{"compound": "BaEu2ZnO5", "space_group": "Pnma", "method": "r²SCAN", "other spins edge below the valence band top [eV]": 0.40, "other spins edge above the conduction band bottom [eV]": 3.25}
{"compound": "C₄₀H₂₈N₂NiO₆", "space_group": "No. 2", "method": "r2SCAN+rVV10", "other spins edge below the valence band top [eV]": 0.15, "other spins edge above the conduction band bottom [eV]": 0.00}
{"compound": "Ce4O3Cl4", "space_group": "Pmm2", "method": "r2SCAN+U", "other spins edge below the valence band top [eV]": 0.05, "other spins edge above the conduction band bottom [eV]": 0.28}
{"compound": "In3UCl7", "space_group": "Cm", "method": "r2SCAN+U", "other spins edge below the valence band top [eV]": 0.19, "other spins edge above the conduction band bottom [eV]": 1.06}